{"formula": "Sc2S3", "sg": "P-1", "xc": "r2SCAN", "B0 [GPa]": 64}
{"formula": "CaPdCuZn", "sg": "R3m", "xc": "PBEsol", "lowest optical phonon frequency at Γ (imaginary shown as negative) [cm-1]": 83.70, "ρph(300 K) in the ab plane [micro-ohm cm]": 6.877, "e-ph resistivity at 300 K (I ∥ c) [micro-ohm cm]": 18.34, "λ": 0.323, "average distance an electron travels between collisions at 300 K [nm]": 12.48}